DFT results

* Zn4SeS3 [P-43m, #215], S hopping between interstitial positions, path: the easiest: HSE06 on a learned potential's paths diffusion barrier 0.62 eV
* hexagonal La2O3, F hopping between interstitial positions, q=-1: RPA+ on r²SCAN's orbitals (remark: this method missed its lab check) migration energy within the (0 0 1) plane 1.43 eV
* 3C-SiC, H hopping between interstitial positions, q=+1: DFT-HSE06 E_mig for 3D diffusion 0.58 eV
* garnet Y3Al5O12, Na hopping between interstitial positions, q=+1: DFT-r2SCAN [1 -1 1] migration barrier 0.43 eV, upper bound to the energy barrier for migration in three dimensions 0.72 eV